According to PBEsol, AgSiAs in R3m has a cell volume (hexagonal axes) of 203.0 Å³ and a number of formula units Z of 3. According to LDA, KEuGeS4 in P21 has a cell volume of 325.8 Å³ and a number of atoms in the cell of 14. According to r2SCAN+rVV10, C8H8N8S2Zn in P-1 has a volume of the conventional unit cell of 630.7 Å³ and a number of atoms in the cell of 54. At the r2SCAN level, MgPbSi₂Sb₄ in I4̄ (remark: doubtful: it relaxed to a cell whose proportions differ from the given one's by over 8%) shows a unit cell volume of 507.9 Å³ and a number of atoms in the cell of 16. At the SevenNet-l3i5 (machine-learned potential) level, Mg₉Te₂SeC₉ in P6̄2m shows a volume of the conventional unit cell of 328.9 Å³, a number of atoms in the cell of 21 and a volume per atom of 15.66 Å³. At the r2SCAN+U level, LiV₂F₆ in R3 shows a cell volume (hexagonal axes) of 315.9 Å³, a number of formula units Z of 3 and a volume per atom of 11.70 Å³. At the LDA level, Sr6TaS8 in Fm-3m shows a cell volume (60 atoms) of 1565 Å³. According to LDA, InGa5P4 in R3m has a volume of the conventional unit cell (hexagonal axes) of 623.0 Å³ and a number of atoms in the cell of 30. At the r2SCAN+rVV10 level, RbPb₂Ta₃O₁₀ in P4/mmm shows a conventional cell volume of 235.2 Å³, a number of formula units Z of 1 and a volume per atom of 14.70 Å³. At the r2SCAN+rVV10 level, (H₃O)Al(H₅O₂)F₅·2H₂O in Pc shows a conventional cell volume (46 atoms) of 363.4 Å³. According to PBEsol, RuAgP in F4̄3m has a cell volume (Z = 4) of 181.3 Å³. According to r2SCAN+rVV10, Hg₄ZnAs₂I₄ in I4̄ has a cell volume (22 atoms) of 751.1 Å³. According to PBE+D3(BJ), Sb₂SeTe₂ in C2/m has a volume of the conventional unit cell (Z = 4) of 580.0 Å³. According to PBEsol, Ca₂AsCl in P3m1 has a cell volume V (Z = 1) of 116.4 Å³ and a volume per atom of 29.11 Å³. According to r2SCAN, La₉YMg₂ in P4/mmm has a unit cell volume of 420.1 Å³ and a number of formula units Z of 1. According to r2SCAN+U, NiIn₃V₄O₁₆ in C2/m has a unit cell volume (48 atoms) of 618.7 Å³ and a volume per atom of 12.89 Å³.